First-principles data

crystal	symmetry	theory	result
orthorhombic LiSbSe₂	Pmmn	GGA-PBE	unit cell volume 190.1 Å³; number of atoms in the cell 8; volume per atom 23.77 Å³
trigonal WNbSSe₃	P3m1	r2SCAN+rVV10	unit cell volume (12 atoms) 249.5 Å³
tetragonal AuTiZr₂	P4/mmm	LDA	unit cell volume 75.21 Å³; number of formula units Z 1
cubic Tl₄Pd₄Ca₃	I-43m	r²SCAN	unit cell volume 553.7 Å³; number of formula units Z 2